{"formula": "Tl₃Co₂PaO₆", "sg": "C2/m, no. 12", "xc": "r2SCAN+U", "effective mass of electrons [mₑ]": 0.49}
{"formula": "HfPtS₃Te", "sg": "P3m1, no. 156", "case": "ε_[0001] = +1.5%, uniaxial", "xc": "MN15-L", "effective mass of electrons [mₑ]": 0.67}
{"formula": "RbNaAs2O6", "sg": "C2/c", "xc": "r2SCAN", "effective mass of electrons [mₑ]": 0.56}
{"formula": "ScInAl₂N₄", "sg": "C2/m, no. 12", "xc": "optB88-vdW", "effective mass of electrons [mₑ]": 0.59}
{"formula": "MgGaCrS₄", "sg": "Imma, no. 74", "xc": "r2SCAN", "effective mass of electrons [mₑ]": 0.44}
{"formula": "K3EuSi2O7", "sg": "P63/mmc", "xc": "r2SCAN", "effective mass of electrons [mₑ]": 11.00}
{"formula": "Zn3Sn2O7", "sg": "Cmc21", "xc": "r2SCAN", "effective mass of electrons [mₑ]": 0.22}
{"formula": "double perovskite LiSr₂ReO₆", "sg": "Fm-3m, no. 225", "xc": "r2SCAN", "effective mass of electrons [mₑ]": 1.00}
{"formula": "AuAlSTe", "sg": "I2₁2₁2₁, no. 24", "xc": "WC", "effective mass of electrons [mₑ]": 0.09}
{"formula": "Na3FeS3", "sg": "P21/c", "xc": "r2SCAN", "effective mass of electrons [mₑ]": 22.00}
{"formula": "InPuCl₅", "sg": "C2/c, no. 15", "xc": "r2SCAN+rVV10", "effective mass of electrons [mₑ]": 12.00}
{"formula": "Ba₂CuO₂F₂", "sg": "I4/mmm, no. 139", "xc": "r2SCAN", "effective mass of electrons [mₑ]": 0.97}
{"formula": "Na₂MgO₂", "sg": "P2₁/c, no. 14", "xc": "r2SCAN", "effective mass of electrons [mₑ]": 0.40}
{"formula": "GeSi₂O₆", "sg": "C222, no. 21", "case": "(001)-plane biaxial strain: +0.8%", "xc": "r2SCAN", "effective mass of electrons [mₑ]": 0.54}
{"formula": "GaAlAs2", "sg": "P-4m2", "case": "+3.6% shear strain between [100] and [001]", "xc": "AM05", "effective mass of electrons [mₑ]": 0.07}
{"formula": "CdV₂O₆", "sg": "Amm2, no. 38", "xc": "r2SCAN", "effective mass of electrons [mₑ]": 1.63}